Calculated properties

Cl3 Cr1 (No. 12) by r²SCAN+D4 => volume of the unit cell 360.0 Å³, number of atoms in the cell 16
Cd1 Cl6 Mn2 (No. 162) by r²SCAN+rVV10 => volume of the unit cell 209.5 Å³, number of formula units Z 1, volume per atom 23.28 Å³
Mn4IrPt3Sn4 (P-43m) by DFT (r2SCAN) => volume of the unit cell 237.6 Å³, number of atoms in the cell 12
Mo2 Ti1 V1 (No. 216) by DFT-PBEsol => volume of the unit cell 235.8 Å³, number of atoms in the cell 16
Cd1 Te2 Zn1 (No. 115) by PBE+D3 => volume of the unit cell (4 atoms) 126.1 Å³, volume per atom 31.53 Å³
Pb2 S1 Se1 (No. 156) by PET-MAD-S 1.6 (machine-learned potential) => volume of the unit cell 114.7 Å³, number of formula units Z 1
Ba4 Br1 Se3 (No. 139) by r²SCAN+rVV10 => volume of the unit cell (16 atoms) 569.4 Å³
Ba1 F1 Sb1 Zn1 (No. 129) by DFT (r2SCAN) => volume of the unit cell 193.4 Å³, number of atoms in the cell 8, volume per atom 24.18 Å³